hexagonal vanadium disilicide
functional: optB88-vdW
conventional cell volume (Z = 3): 116.3 Å³

monoclinic Mg$_6$Te$_5$Se (space group C2/m)
functional: DFT-PBEsol
conventional cell volume: 595.6 Å³
number of formula units Z: 2
volume per atom: 24.82 Å³

tetragonal Cd$_4$HgSeTe$_4$ (space group I$\bar{4}$)
functional: DFT (r2SCAN)
conventional cell volume: 678.9 Å³
number of formula units Z: 2

InGaN2 (space group P3m1)
functional: DFT-PBE
conventional cell volume: 56.03 Å³
number of formula units Z: 1
volume per atom: 14.01 Å³

rhombohedral Mg$_4$HfTi$_3$N$_8$ (space group R$\bar{3}$m)
functional: r²SCAN+rVV10
conventional cell volume (hexagonal axes): 484.3 Å³
number of formula units Z: 3

orthorhombic ScIn$_2$Sn$_2$ (space group Cmmm)
functional: DFT (r2SCAN)
conventional cell volume (Z = 4): 494.8 Å³

Ir3NiGa2 (space group P-3m1)
functional: DFT-PBEsol
conventional cell volume (6 atoms): 79.48 Å³

monoclinic Pb$_8$O$_5$(PO$_4$)$_2$ (space group C2/m)
functional: r²SCAN+rVV10
conventional cell volume (92 atoms): 1528 Å³
volume per atom: 16.61 Å³

hexagonal Zr$_3$Ta$_2$Si$_3$ (space group P6$_3$/mcm)
functional: DFT-PBEsol
conventional cell volume (Z = 2): 279.4 Å³

triclinic Ga$_4$Al$_2$As$_5$P (space group P1)
functional: PBEsol+D3
conventional cell volume: 266.6 Å³
number of formula units Z: 1

monoclinic IrSiO$_4$ (space group P2$_1$)
functional: DFT (r2SCAN)
conventional cell volume: 674.4 Å³
number of atoms in the cell: 60

tetragonal NbMoCr$_2$C$_2$ (space group P4mm)
functional: DFT (r2SCAN)
conventional cell volume (6 atoms): 67.33 Å³

monoclinic GaAlSe$_3$ (space group C2/m)
functional: SevenNet-0 (machine-learned potential)
conventional cell volume (20 atoms): 461.5 Å³
volume per atom: 23.07 Å³

cubic trilithium antimonide (space group Fm$\bar{3}$m)
functional: PBEsol+D3(BJ)
conventional cell volume: 255.2 Å³
number of atoms in the cell: 16

δ-tantalum(III) nitride
functional: DFT (r2SCAN)
conventional cell volume (8 atoms): 84.96 Å³

SrPuNi2P2 (space group P-3m1)
functional: DFT (r2SCAN)
conventional cell volume (Z = 1): 110.9 Å³